Calculated properties

At the GGA-PBE level, CoAl3 (P-6m2, #187) shows a total magnetic moment of 0.37 μB/formula unit.

According to r²SCAN, MnGa2PuO8 (Cmmm) has a total magnetic moment of 5.00 μB/formula unit.

At the r²SCAN level, NaAgCl2 (R-3m, #166) shows a total magnetic moment of 0.00 μB/formula unit.

According to HSE, Hg2InF5 (C2/m, #12) has a total magnetic moment of 0.00 μB/formula unit.

At the r2SCAN+U level, CoRuIr2O8 (Cmmm, #65) shows a total magnetic moment of 0.00 μB/formula unit.

At the r2SCAN+D4 level, TmCuAs2 (P4/nmm, #129) (remark: not the ground state) shows a total magnetic moment of 1.67 μB/formula unit.

According to r²SCAN, ZnTaNbO6 (Pbcn, #60) has a total magnetic moment of 0.00 μB/formula unit.

At the r2SCAN+rVV10 level, Li2GeF6 (lithium hexafluorogermanate) (P321, #150) shows a total magnetic moment of 0.00 μB/formula unit.

At the r2SCAN+rVV10 level, Ba4AsCl5 (Immm, #71) shows a total magnetic moment of 0.00 μB/formula unit.

According to HSE, zircon-type lutetium arsenate has a total magnetic moment of 0.00 μB/formula unit.

At the r²SCAN level, Li2HfAs2 (P-3m1, #164) shows a total magnetic moment of 0.00 μB/formula unit.

According to r2SCAN+U, BaGa2UI8 (P2/m, #10) has a total magnetic moment of 0.00 μB/formula unit.

According to r²SCAN, K3VO4 (potassium orthovanadate) (I-42m, #121) has a total magnetic moment of 0.00 μB/formula unit.

At the r²SCAN level, YMn7O12 (Im-3, #204) shows a total magnetic moment of 28.0 μB/formula unit.

At the r2SCAN+rVV10 level, TeI4 (tellurium tetraiodide) (I4/mmm, #139) shows a total magnetic moment of 0.00 μB/formula unit.

According to r2SCAN+rVV10, HfZr (Pmma) has a total magnetic moment of 0.00 μB/formula unit.